{"formula": "Zn4Ni4Sr3", "sg": "I-43m, No. 217", "xc": "r²SCAN", "modulus of elasticity in shear [GPa]": 30.5, "elastic modulus [GPa]": 79.6, "Poisson's ratio": 0.30, "ρ_calc [g/cc]": 5.92, "bulk modulus −V(∂P/∂V) [GPa]": 67.9, "universal anisotropy": 0.00}
{"formula": "CaTiWP3O12", "sg": "Cc, No. 9", "xc": "r2SCAN+U", "net magnetic moment μ [Bohr magnetons per atom]": 0.06}
{"formula": "TlGeTe2", "sg": "P2_1/c, No. 14", "case": "temperature: 300", "xc": "Boltzmann equation in r2SCAN+rVV10", "r²SCAN+rVV10 κ_l,avg at T = 300 K [W/(m·K)]": 0.39, "smallest principal value of the lattice thermal conductivity tensor at 300 K from the Boltzmann transport equation with r²SCAN [W/(m·K)]": 0.33, "lattice thermal conductivity anisotropy ratio κ_max/κ_min at 300 K (BTE, r2SCAN)": 1.58, "average relative linewidth ⟨Γ/ω⟩ at 300 K from the r2SCAN phonon Boltzmann equation [%]": 4.46, "wave-like tunneling fraction of the lattice thermal conductivity at 300 K from the Boltzmann transport equation with r2SCAN [%]": 19.06}
{"formula": "iron metagermanate clinopyroxene (001)", "sg": "C2/c, No. 15", "case": "5.0 Å thick film", "xc": "r²SCAN", "surface ionization potential [eV]": 4.87}
{"formula": "Ga3KI8", "sg": "C2/m, No. 12", "xc": "r2SCAN+rVV10", "energy above the ground-state hull [meV/atom]": 56, "atomisation energy per atom [eV per atom]": 2.49, "ρ_calc [g/cc]": 4.04, "formation energy per atom including spin-orbit coupling [eV per atom]": -0.670}
{"formula": "amorphous aluminum lanthanum tantalum oxide (Al0.6La0.34Ta0.06O1.56)", "xc": "r²SCAN", "remark": "a learned potential made the glass", "static dielectric constant ε_0": 14.667}
{"formula": "Cd5IrFe4", "sg": "P4/mmm, No. 123", "xc": "SevenNet-l3i5 (machine-learned potential)", "stiffness matrix element C11 [GPa]": 127.6, "stiffness matrix element C12 [GPa]": 152.9, "stiffness matrix element C13 [GPa]": 114.3, "stiffness matrix element C33 [GPa]": 157.5, "stiffness matrix element C44 [GPa]": 63.27}
{"formula": "Cu2InAlSe4", "sg": "I-4", "case": "In on Cu's site, site 2c at 0 0.5 0.25, in the growth that favours it most", "xc": "r2SCAN with HSE06 band edges", "E_form at the VBM (q = +2) [eV]": -0.56, "E_form at the VBM (q = 0) [eV]": 1.86}
{"formula": "cubic zirconia(110) on top of ScAl3N4(010) [wurtzite (11-20)]", "xc": "r2SCAN+rVV10 with HSE06 band edges", "VBO (ZrO2 relative to ScAl3N4) [eV]": -1.26, "CBO (ZrO2 relative to ScAl3N4) [eV]": -1.30}
{"formula": "K3LiSi4", "sg": "Pnma", "case": "(101) surface, ending in 2 K over K, from the bulk band edges", "xc": "r²SCAN", "surface ionization potential [eV]": 2.81}
{"formula": "Pd3S4", "sg": "Fd-3m, No. 227", "xc": "PBEsol+DMFT at 600 K with a fixed double counting, paramagnetic", "paramagnetic DMFT band gap [eV]": 0.0, "m*/m_DFT from DMFT": 1.07, "Sommerfeld coefficient γ per formula unit from DMFT [mJ/(mol K²)]": 5.4, "max. local √⟨m_z²⟩ (DMFT) [μ_B]": 1.01, "max. long-lived local moment m_z (DMFT, PM phase) [μ_B]": 0.04}
{"formula": "ZnSb2", "sg": "P4_32_12, No. 96", "case": "121Sb Mössbauer spectrum", "xc": "r2SCAN+rVV10", "site-averaged isomer shift δ_IS (rel. to InSb) [mm/s]": -0.22}